DFT results

| crystal | symmetry | functional | result |
|---|---|---|---|
| Eu2Pt2O7 | Fd-3m | r²SCAN | sizes of spin moments (with spin-orbit coupling, Eu) 5.91 μB; net spin moment (with spin-orbit coupling) 11.98 μB per formula unit |
| NiCo2PdTe6 | R3, No. 146 | r²SCAN | sizes of spin moments (with spin-orbit coupling, Ni) 0.24 μB; sizes of spin moments (with spin-orbit coupling, Co) 0.99 μB; net spin moment (with spin-orbit coupling) 1.81 μB per formula unit |
| Fr2GdAgCl6 | Fm-3m, No. 225 | r²SCAN+rVV10 | sizes of spin moments (with spin-orbit coupling, Gd) 6.91 μB; net spin moment (with spin-orbit coupling) 6.97 μB per formula unit |
| CdFeI4 | I-4, No. 82 | r²SCAN+U+rVV10 | sizes of spin moments (with spin-orbit coupling, Fe) 3.59 μB |